DFT results

We ran PET-MAD, harmonic (on a structure that the potential relaxed and DFT didn't) on SrRhN (space group P42/mmc) (element: N) and found that its ratio of the lowest phonon gap's upper edge to its lower (1 if there is no gap) by a learned potential is 1.08, its zero-point energy by a learned potential is 50.9 meV per atom, its vibrational entropy at 298 K by a learned potential is 87.9 J/(mol K), its harmonic heat capacity at 298 K by a learned potential is 62.4 J/(mol K), its mean frequency of N's vibrations by a learned potential is 538 cm⁻¹ and its root-mean-square displacement of N along one axis at 298 K by a learned potential is 0.089 Å.

We ran a learned potential, harmonic, on a structure that the potential relaxed and DFT didn't on ZrAsP (space group P4/nmm) and found that its ratio of the lowest phonon gap's upper edge to its lower (1 if there is no gap) by a learned potential is 1.12, its zero-point energy by a learned potential is 38.2 meV per atom and its vibrational entropy at 298 K by a learned potential is 84.0 J/(mol K).

We ran PET-MAD, harmonic (on a structure that the potential relaxed and DFT didn't) on KInSn2Se6 (space group P1) (element: K) and found that its ratio of the lowest phonon gap's upper edge to its lower (1 if there is no gap) by a learned potential is 1.54, its zero-point energy by a learned potential is 22.7 meV per atom, its vibrational entropy at 298 K by a learned potential is 448 J/(mol K), its harmonic heat capacity at 298 K by a learned potential is 240 J/(mol K) and its mean frequency of K's vibrations by a learned potential is 51 cm⁻¹.

We ran PET-MAD, harmonic (on a structure that the potential relaxed and DFT didn't) on SrSi4O9 (space group P-6c2) (element: Sr) and found that its ratio of the lowest phonon gap's upper edge to its lower (1 if there is no gap) by a learned potential is 1.03, its zero-point energy by a learned potential is 95.4 meV per atom, its vibrational entropy at 298 K by a learned potential is 206 J/(mol K), its harmonic heat capacity at 298 K by a learned potential is 218 J/(mol K), its mean frequency of Sr's vibrations by a learned potential is 97 cm⁻¹ and its root-mean-square displacement of Sr along one axis at 298 K by a learned potential is 0.111 Å.